cubic Li<sub>3</sub>TaSe<sub>4</sub> (lithium tantalum selenide) in #215 / r2SCAN meta-GGA / unit cell volume 244.7 Å³ / number of formula units Z 1
hcp Pd in P63/mmc / RPBE / volume of the conventional unit cell 31.60 Å³ / number of atoms in the cell 2 / volume per atom 15.80 Å³
orthorhombic InAl<sub>2</sub>BP<sub>4</sub> in #38 / r2SCAN meta-GGA / cell volume V 310.5 Å³ / number of formula units Z 2
monoclinic Hf<sub>2</sub>ZrSn<sub>2</sub>S<sub>10</sub> (hafnium zirconium tin sulfide) in #8 / r²SCAN+rVV10 / volume of the unit cell 688.9 Å³ / number of formula units Z 2
monoclinic HfNbCoGe<sub>2</sub> (hafnium niobium cobalt germanide) in #12 / MACE-MPA-0 (machine-learned potential) / unit cell volume (Z = 4) 317.8 Å³
orthorhombic AgHgSF in #51 / r2SCAN meta-GGA / unit cell volume 162.0 Å³ / number of atoms in the cell 8
orthorhombic BeZn<sub>2</sub>S<sub>2</sub>Te in #44 / r2SCAN meta-GGA / unit-cell volume (Z = 2) 246.2 Å³ / volume per atom 20.51 Å³
tetragonal Pr<sub>8</sub>O<sub>7</sub>Br<sub>8</sub> in #115 / r²SCAN+rVV10 / unit-cell volume 493.1 Å³ / number of atoms in the cell 23 / volume per atom 21.44 Å³
Al4GeSb2Te in I-42m / r²SCAN+rVV10 / unit cell volume (Z = 2) 445.4 Å³
rhombohedral KAsO<sub>3</sub> (potassium metaarsenate) in #148 / HSE06 hybrid DFT / unit cell volume (hexagonal axes, Z = 6) 396.0 Å³ / volume per atom 13.20 Å³
tetragonal ThFe<sub>4</sub>As<sub>2</sub> (thorium iron arsenide) in #136 / r2SCAN meta-GGA / cell volume V (14 atoms) 221.5 Å³
Rb2Pt3Se4 in Fmmm / vdW-DF3-opt2 / unit-cell volume (Z = 4) 960.4 Å³
spinel manganese thiochromite in #227 / DFT (PBE) (remark: not the ground state) / cell volume V 1037 Å³ / number of formula units Z 8
Zn2GeO4 in R-3 / PET-OMAD-S+D3(BJ) (machine-learned potential) / unit-cell volume (hexagonal axes, Z = 18) 1651 Å³
cubic CaF<sub>2</sub> (calcium fluoride) in #225 / HSE06+D3 / cell volume (12 atoms) 159.0 Å³
CsRbNa2S2 in P4mm / DFT (PBEsol) / unit cell volume 169.9 Å³ / number of formula units Z 1 / volume per atom 28.32 Å³